{"compound": "Mo3Mg4O12", "space_group": "#62", "method": "r²SCAN+U", "E_above_hull [meV/atom]": 58, "ρ [g/cm³]": 4.12}
{"compound": "Ca2Ba3Ge2N6", "space_group": "#15", "method": "r2SCAN", "E_above_hull [meV/atom]": 0.0, "cohesive energy Ec [eV per atom]": 4.43, "ρ [g/cm³]": 5.07}
{"compound": "CH4N8O4", "space_group": "#7", "method": "r²SCAN+rVV10", "E_above_hull [meV/atom]": 574, "cohesive energy Ec [eV per atom]": 4.00, "ρ [g/cm³]": 1.94}
{"compound": "V5Ba5O14", "space_group": "#5", "method": "r²SCAN+U", "E_above_hull [meV/atom]": 1, "ρ [g/cm³]": 5.57}
{"compound": "Cs2PoCl6", "space_group": "#225", "method": "r²SCAN+rVV10", "E_above_hull [meV/atom]": 0.0, "cohesive energy Ec [eV per atom]": 3.02, "ρ [g/cm³]": 3.99, "formation energy with SOC [eV per atom]": -1.639, "measured": "density 3.82 g/cm³ (face-centered cubic)"}
{"compound": "AgPbInF6", "space_group": "P42nm", "method": "r2SCAN", "E_above_hull [meV/atom]": 48, "cohesive energy Ec [eV per atom]": 3.82, "ρ [g/cm³]": 5.82, "formation energy with SOC [eV per atom]": -2.293}
{"compound": "C17H16O4", "space_group": "#1", "method": "r²SCAN+rVV10", "E_above_hull [meV/atom]": 229, "cohesive energy Ec [eV per atom]": 5.05, "ρ [g/cm³]": 1.47}
{"compound": "OsU3Rb2O12", "space_group": "#12", "method": "r2SCAN", "E_above_hull [meV/atom]": 38, "cohesive energy Ec [eV per atom]": 6.07, "ρ [g/cm³]": 6.46, "formation energy with SOC [eV per atom]": -2.774}
{"compound": "C7H15N3O6", "space_group": "#1", "method": "r²SCAN+rVV10", "E_above_hull [meV/atom]": 120, "cohesive energy Ec [eV per atom]": 4.47, "ρ [g/cm³]": 1.57}
{"compound": "Cd2SrCs2O4", "space_group": "#12", "method": "r2SCAN", "E_above_hull [meV/atom]": 0.0, "cohesive energy Ec [eV per atom]": 3.49, "ρ [g/cm³]": 5.56}
{"compound": "Pu3UBa4O12", "space_group": "#12", "method": "r2SCAN", "E_above_hull [meV/atom]": 14, "cohesive energy Ec [eV per atom]": 6.25, "ρ [g/cm³]": 8.32, "formation energy with SOC [eV per atom]": -3.397}
{"compound": "CuAgF3", "space_group": "#55", "method": "r²SCAN+U", "E_above_hull [meV/atom]": 5, "ρ [g/cm³]": 6.08}